We ran r²SCAN on Ta2VRh [P4/mmm] and found that its calculated density is 13.7 g/cm^3.
We ran r2SCAN+rVV10 on orthorhombic La6GeP4 [Cmcm] and found that its nearest-neighbour La–P distance is 2.90 Å and its nearest-neighbour La–Ge distance is 3.06 Å.
When amorphous Sn0.65In0.25Ga0.1O1.825 is calculated with r2SCAN+rVV10 (remark: a learned potential made the glass), the 300 K min. thermal conductivity (Cahill-Pohl) is 0.96 W/m-K, the high-temperature k_min from the Cahill model is 1.1 W/m-K, the longitudinal sound velocity vl is 5.21 km s⁻¹ and the S-wave velocity is 2.70 km s⁻¹.
We ran r2SCAN+rVV10 on tetragonal BaTe3(100)/TiO2(101) (P42/mnm) and found that its ideal work of separation (W_sep) is 0.616 J m⁻², its minimum interfacial distance is 2.80 Å and its dipole potential step across the interface is 0.448 eV.
When amorphous Ti0.39Y0.35Zr0.26O1.825 is calculated with r2SCAN+rVV10 (remark: a learned potential made the glass; this method failed its lab check; its conductivities tend to be low), the κ at 300 K in the Allen-Feldman model is 1.01 W/m-K and the thermal diffusivity coefficient at 300 K is 0.402 mm²/s.
When SrMgB2O5 [P21/c] is calculated with r²SCAN, the Raman shift of the strongest line is 853 cm⁻¹, the percent area of the most intense Raman band is 16, the Raman scattering efficiency of the most intense mode is 11 ×10⁻⁹ per cm per sr, the combined scattering efficiency of all Raman-active modes is 69 ×10⁻⁹ per cm per sr and the directionally averaged high-frequency permittivity is 2.76.
When trigonal Y3CuZn2 [P-3m1] (at the lattice parameters of Y3AuZn2) is calculated with r²SCAN, the mean nearest-neighbor separation is 3.076 Å and the ⟨dNN⟩ (Cu site, 8-fold coordination) is 3.082 Å.
When Cu2ZnSiSe4 [I-4] is calculated with r²SCAN, the electron effective mass mn* (density of states) is 0.14 m0, the conduction-band effective DOS at 300 K is 1.3e+18 cm^-3, the gap to the next-higher conduction band is 0.82 eV, the hole effective mass is 0.89 m0, the hole DOS effective mass is 1.5 m0 and the valence-band effective DOS at 300 K is 4.6e+19 cm^-3.